Simulation summary

| compound | symmetry | theory | highest polar LO phonon frequency [cm-1] |
|---|---|---|---|
| CrOF3 | P41 | r2SCAN+U and HSE06 | 1096 |